First-principles data

GaInMn3As4 (space group P-42m, #111); r2SCAN+rVV10; magnetic moment 0.54 Bohr magnetons per atom
Sn2PbSi5 (space group P-42m), -2.25% uniaxial strain along [001]; GFN1-xTB (tight binding); softest optical mode frequency at q = 0 (negative if unstable) 26.03 cm^-1
Mo5Si3 (110) (I4/mcm) on TiSi2 (010) (Fddd), lattice match 3; r2SCAN+rVV10; work of separation 3.94 J m⁻²; smallest cross-interface atomic separation 2.32 angstrom; ΔΦ (film relative to the substrate) 0.186 eV
Sn2Mn3Ge (space group P6/mmm, #191), (10-11) slab, outermost layer Sn, subsurface MnGe; DFT-r2SCAN; vacuum work function 4.67 eV
SnPdZr4 (space group P4/mcc, #124); DFT-r2SCAN; G 36.5 GPa; Young's modulus (Y) 99.1 GPa; Poisson's ratio σ 0.36; density 7.54 g/cm^3; inverse volume compressibility 118 GPa; A^U 1.5
FeVAs2 (space group Pmc2_1, #26); r2SCAN, for the best-conducting or the mean polarisation; lowest plasmon energy for the electric field along the most conductive direction or averaged over directions 20.09 eV
Zn5AuAg2 (space group I4/mmm, #139); DFT-r2SCAN; abs. cross section per particle volume (small sphere in water, 400–700 nm) 14 μm²/μm³; abs. cross section per particle volume (small sphere in water, 700–1350 nm) 2.5 μm²/μm³
ZnMnCaH6 (space group P6_3/mmc, #194); DFT-r2SCAN; m*_DOS (electrons) 8.6 m_e; effective density of states for electrons at T = 300 K 6.3e+20 per cm³; energy difference from the first conduction band to the next with the same spin 0.00 eV; hole effective mass 0.98 m_e; m_dh* 0.93 m_e; effective density of states at the valence band edge at 300 K 2.2e+19 per cm³
SnAg2Ca2 (space group C2/c, #15); DFT-r2SCAN; Re(ε) at 633 nm -7.1; ε_2 at 633 nm 19
V2Cu2O7 (space group C2/m, #12); r2SCAN+U; E_above_hull 16 meV/atom; density 3.93 g/cm^3; vs expt.: V2Cu2O7 (β (ziesite), C2/c): density 3.869 g/cm³ (calculated from X-ray cell)
In4ScY2La (space group R-3m, #166); DFT-r2SCAN; imaginary dielectric function ε_2 (interband only) at 3 eV 11; imaginary dielectric function ε_2 (interband only) at 5 eV 6.6
CdSiF6 (space group R-3, #148); r2SCAN+D4+SOC; calculated band gap 5.99 eV
CuPt3La2Ge4 (space group P-4m2, #115); DFT-r2SCAN; mean atomic volume 19.2 Å³ per atom
Ta2Mg2O7 (space group P-1, #2); DFT-r2SCAN; bandgap pressure coefficient α_P 31.7 meV/GPa; calculated volumetric deformation potential of the energy gap -3.73 eV; calculated volume deformation potential of the minimum direct band gap -3.51 eV; inverse volume compressibility 118 GPa
κ-Ga2O3 (space group Pna21), neutral Ga vacancy, site 4a at 0.18 0.03 0, Ga-rich; DFT-r2SCAN; unrelaxed formation energy E_f 11.02 eV; ΔM_net 1 Bohr magnetons
Se2O2F2 (space group C2, #5); r2SCAN+rVV10 and r2SCAN (remark: signs depend on the cell's orientation); piezoelectric polarisation per unit strain, e34 0.29 C/m2; piezoelectric polarisation per unit strain, e36 -0.06 C/m2
rock salt LaSb (space group Fm-3m, #225), electrons; r2SCAN with spin–orbit coupling (remark: The undoped crystal's own electrons and holes change the coefficient by 10 μV/K or more up to 10²⁰ per cm³ at 300 K, up to 10²⁰ at 600 K and up to 10²⁰ at 900 K, and the second set's often at heavier doping and lower temperature too. Those values hang on the overlap, and on giving electrons and holes the same relaxation time. r2SCAN can close a real gap. HSE06 gives these bands no gap); S (600 K, doping 1e+18 cm⁻³) -24 μV K⁻¹; S (600 K, doping 1e+19 cm⁻³) -25 μV K⁻¹; S (600 K, doping 1e+20 cm⁻³) -34 μV K⁻¹; S (600 K, doping 1e+21 cm⁻³) -42 μV K⁻¹
HfPd7Ge2 (space group I4/mmm); DFT-r2SCAN; Hf 5d electron count per atom (filled states) 2.7; centre of gravity of the occupied Hf 5d states with respect to the Fermi energy -3.46 eV; Pd 4d electron count per atom (filled states) 9.3; centre of gravity of the occupied Pd 4d states with respect to the Fermi energy -3.57 eV; Ge 4s electron count per atom (filled states) 1.4; centre of gravity of the occupied Ge 4s states with respect to the Fermi energy -9.48 eV
WMo4Cr (space group P4/mmm); DFT-r2SCAN; W 5d electron count per atom (filled states) 4.8; centre of gravity of the occupied W 5d states with respect to the Fermi energy -3.15 eV; Mo 4d electron count per atom (filled states) 5.2; centre of gravity of the occupied Mo 4d states with respect to the Fermi energy -2.96 eV; Cr 3d electron count per atom (filled states) 5.1; centre of gravity of the occupied Cr 3d states with respect to the Fermi energy -2.25 eV
ZrZnCu2Se4 (space group I-42m, #121); DFT-r2SCAN; softest optical mode frequency at q = 0 (negative if unstable) 52.62 cm^-1
L12 FePd3 (space group Pm-3m), Cd substituting for Fe, 1 in 8; DFT (LDA) (remark: doubtful: it includes the strain energy of another functional's geometry); substitution energy -0.99 eV
KC2N2I (space group C2/m); r2SCAN+rVV10; effective mass of electrons in the [10−1] direction 0.69 m_e; effective electron mass in the b direction 1.1 m_e; effective mass of electrons at an angle of 11° to [101] 1.8 m_e
Ba6PS2I3 (space group C2/m, #12); r2SCAN+rVV10; Drude plasma energy ħΩ_p 2.85 eV; root mean square (RMS) electron velocity on the Fermi surface 5.34 ×10⁵ m/s; electrical resistivity times electron MFP 33.9 ×10⁻¹⁶ Ω m²; ħω_p,min 2.46 eV; maximum plasma frequency 3.06 eV; resistivity × MFP along the best axis 30.5 ×10⁻¹⁶ Ω m²
AlSmO3 (space group Pnma, #62), at 300 kelvin; DFT-r2SCAN; lattice thermal conductivity κ_L in the a direction 8.6 W/(m K); κ_L along b 7.6 W/(m K); κ_lat (c axis) 9.9 W/(m K)